First-principles data

r2SCAN meta-GGA run on PbLaAlO4 (No. 107) finished: cell volume = 181.1 Å³, number of atoms in the cell = 14
r²SCAN+U run on Cu5O2(PO4)2 (No. 2) finished: cell volume (17 atoms) = 188.2 Å³